First-principles data

compound	symmetry	theory	remark	Wulff area fraction of the main facet family [%]
Sc₅GeS₄	I4/m	r2SCAN meta-GGA	100% if the elements aren't told apart	66